Crystal; Symmetry; Theory; Result; lab value
HoScO2Cl2; P21/c; r²SCAN+rVV10; crystallographic density Dx 4.53 g/cm3; -
Li₄Si; R-3m; DFT-PBE; "crystallographic density Dx 1.23 g/cm3; E_compound − E_competing phases 11 meV atom⁻¹; cohesive energy (E_coh) 2.42 eV per atom; total density of states (TDOS) at EF 0.20 per eV per atom"; -
β-dipotassium carbonate; C2/c; DFT-r2SCAN; "crystallographic density Dx 2.47 g/cm3; cohesive energy (E_coh) 4.89 eV per atom"; K2CO3 (P21/c): density 2.4 g/cm³
LaCu₅; Cmcm; DFT-PBE; "crystallographic density Dx 7.74 g/cm3; E_compound − E_competing phases 41 meV atom⁻¹; cohesive energy (E_coh) 3.76 eV per atom; total density of states (TDOS) at EF 0.53 per eV per atom"; -
nickel chromate (NiCrO₄); Cmcm; DFT-r2SCAN; "crystallographic density Dx 4.27 g/cm3; cohesive energy (E_coh) 4.90 eV per atom"; -
Rb₂Hg₃F₉; Cmmm; DFT-r2SCAN; "crystallographic density Dx 5.94 g/cm3; cohesive energy (E_coh) 2.71 eV per atom; total density of states (TDOS) at EF 0.287 per eV per atom"; -
PrPaO₄; I4₁/amd; DFT-r2SCAN; "crystallographic density Dx 8.73 g/cm3; E_compound − E_competing phases 29 meV atom⁻¹"; -
ZrPtSi; F-43m; DFT-r2SCAN; "crystallographic density Dx 9.17 g/cm3; E_compound − E_competing phases 94 meV atom⁻¹; cohesive energy (E_coh) 6.49 eV per atom"; -
Li₅MnN₄; P-42m; DFT-r2SCAN; "crystallographic density Dx 2.59 g/cm3; E_compound − E_competing phases 258 meV atom⁻¹; cohesive energy (E_coh) 3.38 eV per atom"; -
Co₄GaS₈; F-43m; DFT-r2SCAN; "crystallographic density Dx 4.31 g/cm3; E_compound − E_competing phases 42 meV atom⁻¹; cohesive energy (E_coh) 4.01 eV per atom; total density of states (TDOS) at EF 0.77 per eV per atom"; -
HfSCl; Pmmn; HSE06+D3; crystallographic density Dx 6.56 g/cm3; -
UAu₃Al₄; P4/mmm; DFT-r2SCAN; "crystallographic density Dx 10.05 g/cm3; E_compound − E_competing phases 0 meV atom⁻¹; cohesive energy (E_coh) 4.28 eV per atom"; -
ordered FeGa₀.₅Al₀.₅; I4/mmm; DFT-r2SCAN; "crystallographic density Dx 6.73 g/cm3; E_compound − E_competing phases 78 meV atom⁻¹; cohesive energy (E_coh) 4.05 eV per atom; total density of states (TDOS) at EF 0.38 per eV per atom"; -
sodium thiocyanate (NaSCN); Pnma; DFT-r2SCAN; "crystallographic density Dx 1.79 g/cm3; E_compound − E_competing phases 60 meV atom⁻¹; cohesive energy (E_coh) 4.56 eV per atom"; density 1.7 g/cm³
BaTaPN4; I-4; DFT-r2SCAN; "crystallographic density Dx 5.42 g/cm3; E_compound − E_competing phases -4 meV atom⁻¹; cohesive energy (E_coh) 5.85 eV per atom"; -
AcFeO₃; Pnma; PBE+U; crystallographic density Dx 8.44 g/cm3; -
PdCu4Al2; R-3m; DFT-r2SCAN; "crystallographic density Dx 7.75 g/cm3; E_compound − E_competing phases 55 meV atom⁻¹; cohesive energy (E_coh) 4.16 eV per atom; total density of states (TDOS) at EF 0.29 per eV per atom"; -
Li2FeS2; C2/m; DFT-r2SCAN; "crystallographic density Dx 2.89 g/cm3; E_compound − E_competing phases 121 meV atom⁻¹; cohesive energy (E_coh) 3.75 eV per atom"; -
Ti5N4H; I4/m; DFT-PBEsol; "crystallographic density Dx 5.33 g/cm3; total density of states (TDOS) at EF 0.40 per eV per atom"; -
Li₂TiN₂; P-3m1; DFT-r2SCAN; "crystallographic density Dx 3.41 g/cm3; cohesive energy (E_coh) 4.71 eV per atom"; -
NaHfMnH₆; F-43m; DFT-PBE; "crystallographic density Dx 6.30 g/cm3; cohesive energy (E_coh) 3.06 eV per atom"; -
BaPt₂Zn₃In₆; P6/mmm; DFT-r2SCAN; "crystallographic density Dx 8.74 g/cm3; E_compound − E_competing phases -13 meV atom⁻¹; cohesive energy (E_coh) 3.21 eV per atom; total density of states (TDOS) at EF 0.20 per eV per atom"; -
PrScSi; I4/mmm; DFT-PBE; "crystallographic density Dx 4.77 g/cm3; total density of states (TDOS) at EF 0.92 per eV per atom"; -
ReB4; P63/mmc; DFT-PBE; "crystallographic density Dx 9.44 g/cm3; cohesive energy (E_coh) 6.76 eV per atom; total density of states (TDOS) at EF 0.20 per eV per atom"; -
Rb2LaNb2O7; Cmcm; DFT-r2SCAN; "crystallographic density Dx 5.54 g/cm3; E_compound − E_competing phases -30 meV atom⁻¹; cohesive energy (E_coh) 6.10 eV per atom; total density of states (TDOS) at EF 0.10 per eV per atom"; -
Na₃NbS₄; I-43m; DFT-PBE; "crystallographic density Dx 2.57 g/cm3; E_compound − E_competing phases 35 meV atom⁻¹; cohesive energy (E_coh) 3.91 eV per atom"; -
MnNiSi; P-62m; r²SCAN+rVV10; "crystallographic density Dx 6.56 g/cm3; E_compound − E_competing phases 7 meV atom⁻¹; cohesive energy (E_coh) 4.93 eV per atom; total density of states (TDOS) at EF 0.23 per eV per atom"; -
LaBiNb₂O₈; C2; r²SCAN+rVV10; "crystallographic density Dx 6.85 g/cm3; E_compound − E_competing phases 7 meV atom⁻¹; cohesive energy (E_coh) 6.50 eV per atom"; -
Cs₃Ag₃As₂; R-3m; DFT-r2SCAN; "crystallographic density Dx 5.43 g/cm3; E_compound − E_competing phases -54 meV atom⁻¹; cohesive energy (E_coh) 2.49 eV per atom"; -
CaAuBi; F-43m; DFT-r2SCAN; "crystallographic density Dx 8.99 g/cm3; E_compound − E_competing phases -102 meV atom⁻¹; cohesive energy (E_coh) 3.41 eV per atom; total density of states (TDOS) at EF 0.09 per eV per atom"; -
Hg₃SnF₆; Pa-3; DFT-r2SCAN; "crystallographic density Dx 6.98 g/cm3; E_compound − E_competing phases 66 meV atom⁻¹; cohesive energy (E_coh) 2.86 eV per atom"; -
RbBaCl3; Pnma; DFT-PBE; "crystallographic density Dx 3.15 g/cm3; E_compound − E_competing phases 38 meV atom⁻¹; cohesive energy (E_coh) 3.73 eV per atom"; -